| formula | symmetry | system | measured | theory | result |
|---|---|---|---|---|---|
| NbNiAs | #189 | - | - | PBEsol+DMFT | electronic heat capacity coefficient γ 4.755 mJ/(mol K²) |
| BaAl2Te2Se2 | #66 | - | - | r2SCAN+rVV10 | vibrational entropy (50 K) 48.3 J/(mol K); vibrational entropy (100 K) 114.1 J/(mol K); vibrational entropy (200 K) 207.2 J/(mol K); vibrational entropy (298 K) 270.2 J/(mol K); vibrational entropy (600 K) 387.1 J/(mol K); vibrational entropy (1000 K) 475.3 J/(mol K) |
| Ba2PtAuZn6 | #225 | - | - | r2SCAN | energy above hull 94 meV/atom; cohesive energy 2.58 eV/atom; states at Fermi level 0.54 per eV per atom; unenhanced Sommerfeld coefficient 12.7 mJ/(mol K²); density 7.39 g/cm³; formation energy with spin-orbit coupling -0.386 eV/atom |
| ordered Rb0.5Li0.5LaSe2 | #63 | - | - | r2SCAN+rVV10 | vibrational entropy (50 K) 24.8 J/(mol K); vibrational entropy (100 K) 65.2 J/(mol K); vibrational entropy (200 K) 122.4 J/(mol K); vibrational entropy (298 K) 159.2 J/(mol K); vibrational entropy (600 K) 227.2 J/(mol K); vibrational entropy (1000 K) 277.6 J/(mol K) |
| Ca2MgAg3 | #194 | - | - | r2SCAN | energy above hull 26 meV/atom; cohesive energy 2.66 eV/atom; states at Fermi level 0.59 per eV per atom; unenhanced Sommerfeld coefficient 8.28 mJ/(mol K²); density 5.20 g/cm³ |
| ErNiSi2 | #63 | - | - | r2SCAN | energy above hull 0.0 meV/atom; states at Fermi level 0.33 per eV per atom; unenhanced Sommerfeld coefficient 3.08 mJ/(mol K²); density 7.43 g/cm³ |
| YbMn2Ge2 | #139 | - | - | r2SCAN | energy above hull 0.0 meV/atom; cohesive energy 3.80 eV/atom; states at Fermi level 0.48 per eV per atom; unenhanced Sommerfeld coefficient 5.70 mJ/(mol K²); density 7.81 g/cm³; formation energy with spin-orbit coupling -0.554 eV/atom |
| TaRhGe | #216 | - | - | r2SCAN | isochoric heat capacity (50 K) 16.2 J/(mol K); isochoric heat capacity (100 K) 44.4 J/(mol K); isochoric heat capacity (200 K) 64.8 J/(mol K); isochoric heat capacity (298 K) 69.9 J/(mol K); isochoric heat capacity (600 K) 73.5 J/(mol K); isochoric heat capacity (1000 K) 74.4 J/(mol K) |
| zinc-blende GaSb | #216 | - | linear thermal expansion coefficient = 6.1 10⁻⁶/K (cubic, single crystal, 300 K), Grüneisen parameter = 0.75 (high-temperature value, thermal expansion), heat capacity = 48.5 J/(mol K) (298.15 K), standard entropy = 75 J/(mol K) (zincblende, 298 K) | PET-OMAD-S (machine-learned potential) | mean linear thermal expansion coefficient at 300 K 6.646 10⁻⁶/K; mean Grüneisen parameter at 300 K 0.689; heat capacity at constant pressure at 300 K 47.88 J/(mol K); entropy at 298.15 K 78.66 J/(mol K) |
| Ba2TeO5 | #62 | element: Te | - | r2SCAN+rVV10, harmonic | ratio of the lowest phonon gap's upper edge to its lower (1 if there is no gap) by r2SCAN 1.12; zero-point energy by r2SCAN 56.9 meV per atom; vibrational entropy at 298 K by r2SCAN 197.6 J/(mol K); mean frequency of Te's vibrations by r2SCAN 248 cm⁻¹; mean force constant of Te by r2SCAN 704 N/m; root-mean-square displacement of Te along one axis at 0 K by r2SCAN 0.029 Å |
| Y3Ga3Cr2O12 | #230 | - | - | r2SCAN+U | vibrational entropy (50 K) 12 J/(mol K); vibrational entropy (100 K) 68 J/(mol K); vibrational entropy (200 K) 212 J/(mol K); vibrational entropy (298 K) 344 J/(mol K); vibrational entropy (600 K) 642 J/(mol K); vibrational entropy (1000 K) 884 J/(mol K) |
| Sr2Zn2SiN4 | C2/c | - | - | PET-MAD, harmonic, at constant volume, on a structure that the potential relaxed and DFT didn't | harmonic heat capacity at 298 K by a learned potential 174.6 J/(mol K) |